{"compound": "C9H9BrO", "space_group": "P21/c", "method": "r2SCAN+rVV10", "Br 4p orbital occupancy per atom": 5.1, "Br 4p-band center vs. VBM (occupied states) [eV]": -1.70}
{"compound": "SrCa2N2", "space_group": "P-3m1", "method": "SevenNet-0 (machine-learned potential)", "bulk modulus B_0 [GPa]": 72}
{"compound": "AlSbSe3", "space_group": "Cmc21", "method": "r2SCAN+rVV10 shifted to the HSE06 gap", "refractive index for 589 nm light polarised parallel to the a-axis": 3.72, "RI at 589 nm (along b)": 3.43, "real part of the refractive index for E ∥ c at 589 nm": 3.43}
{"compound": "Mg3Ta3Pd4 intermetallic", "space_group": "P4/mmm", "system": "spin-orbit: if heavy", "method": "the bands' velocities (r2SCAN, with PBEsol's spin-orbit correction)", "r2SCAN plasma energy including any spin-orbit correction [eV]": 4.47}